{"compound": "anti-CdCl2-type Cs2O", "space_group": "R-3m", "system": "interstitial Li, in the growth that favours it most", "method": "r2SCAN+rVV10 with HSE06 band edges", "formation energy in the +1 charge state with the Fermi level at the valence band maximum [eV]": -0.99, "formation energy in the 0 charge state with the Fermi level at the valence band maximum [eV]": 1.23}
{"compound": "Br3 Cu3 P4 S3", "space_group": "Pnma", "system": "P-site vacancy, 4c position, (x, y, z) = (0.35, 0.25, 0.56), μi fixed by equilibrium with the crystal's decomposition products", "method": "r2SCAN with HSE06 band edges", "remark": "further charges may be stable", "formation energy in the -1 charge state with the Fermi level at the valence band maximum [eV]": 2.45}
{"compound": "delafossite copper scandium oxide", "space_group": "R-3m", "system": "C at the O position, in the growth limit that most favours this defect", "method": "r2SCAN with HSE06 band edges", "formation energy in the +2 charge state with the Fermi level at the valence band maximum [eV]": 6.77, "formation energy in the +1 charge state with the Fermi level at the valence band maximum [eV]": 7.11, "formation energy in the 0 charge state with the Fermi level at the valence band maximum [eV]": 7.46, "formation energy in the -1 charge state with the Fermi level at the valence band maximum [eV]": 9.20, "formation energy in the -2 charge state with the Fermi level at the valence band maximum [eV]": 11.49}
{"compound": "YSbS3", "space_group": "P21/m", "system": "Sb on Y's site, in the growth that favours it most", "method": "r2SCAN+rVV10 with HSE06 band edges", "remark": "further charges may be stable", "formation energy in the 0 charge state with the Fermi level at the valence band maximum [eV]": 0.16}
{"compound": "N3 Sr2 Ta1", "space_group": "Cmc2₁", "system": "N interstitial, in the growth limit that most favours this defect", "method": "r2SCAN with HSE06 band edges", "formation energy in the +1 charge state with the Fermi level at the valence band maximum [eV]": 2.50, "formation energy in the 0 charge state with the Fermi level at the valence band maximum [eV]": 2.28, "formation energy in the -1 charge state with the Fermi level at the valence band maximum [eV]": 4.28, "formation energy in the -3 charge state with the Fermi level at the valence band maximum [eV]": 11.08}
{"compound": "rock-salt cadmium oxide", "system": "Ag at the Cd position, in the growth limit that most favours this defect", "method": "r2SCAN with HSE06 band edges", "remark": "further charges may be stable", "formation energy in the +1 charge state with the Fermi level at the valence band maximum [eV]": 0.27}
{"compound": "Ba2PtZrO6", "space_group": "Fm-3m", "system": "Pt on Ba's site, in the growth that favours it most", "method": "r2SCAN with HSE06 band edges", "formation energy in the +1 charge state with the Fermi level at the valence band maximum [eV]": 2.37, "formation energy in the 0 charge state with the Fermi level at the valence band maximum [eV]": 3.23}
{"compound": "perovskite YGaO3", "space_group": "Pnma", "system": "Y vacancy, in the growth that favours it most", "method": "r2SCAN with HSE06 band edges", "formation energy in the +3 charge state with the Fermi level at the valence band maximum [eV]": 2.66, "formation energy in the +1 charge state with the Fermi level at the valence band maximum [eV]": 3.68, "formation energy in the 0 charge state with the Fermi level at the valence band maximum [eV]": 5.80, "formation energy in the -1 charge state with the Fermi level at the valence band maximum [eV]": 7.31, "formation energy in the -2 charge state with the Fermi level at the valence band maximum [eV]": 8.47, "formation energy in the -3 charge state with the Fermi level at the valence band maximum [eV]": 10.57}